When Bi6MnTe10 (R-3m) is calculated with r2SCAN+rVV10 shifted to the HSE06 gap, the refractive index at 589 nm (across c) is 6.48 and the refractive index at 589 nm (along c) is 6.82. We ran r2SCAN shifted to the HSE06 gap on CdRa2B6O12 (R-3) and found that its refractive index at 589 nm (across c) is 1.73 and its refractive index at 589 nm (along c) is 1.64. We ran r2SCAN+U+rVV10 shifted to the HSE06 gap on V2Br5Cl (P1) and found that its refractive index at 589 nm (at 31° from b) is 2.06, its refractive index at 589 nm (at 11° from c) is 2.13 and its refractive index at 589 nm (at 26° from a) is 2.32. We ran r2SCAN+rVV10 shifted to the HSE06 gap on C7H4FO5PZn2 (P21/c) and found that its refractive index at 589 nm (at 16° from c) is 1.57, its refractive index at 589 nm (at 27° from a) is 1.86 and its refractive index at 589 nm (along b) is 1.91. When FeLaBa2O5 (P21/c) is calculated with r2SCAN+U shifted to the HSE06 gap, the refractive index at 589 nm (along b) is 1.98, the refractive index at 589 nm (at 30° from a) is 1.99 and the refractive index at 589 nm (at 59° from c) is 2.01. We ran r2SCAN+rVV10 shifted to the HSE06 gap on AlCl3 (C2/m) and found that its refractive index at 589 nm (perpendicular to the ab plane) is 1.78, its refractive index at 589 nm (along a) is 1.81 and its refractive index at 589 nm (along b) is 1.81. In experiments on AlCl3 (C2/m), the refractive index is 1.56 (at 589 nm). We ran r2SCAN+rVV10 shifted to the HSE06 gap on RhSBr (C2/m) and found that its refractive index at 589 nm (nearly perpendicular to the bc plane) is 3.13, its refractive index at 589 nm (at 4° from c) is 3.67 and its refractive index at 589 nm (along b) is 3.80. We ran r2SCAN+rVV10 shifted to the HSE06 gap on CaRa2Te3 (P-3m1) and found that its refractive index at 589 nm (across c) is 2.53 and its refractive index at 589 nm (along c) is 2.56.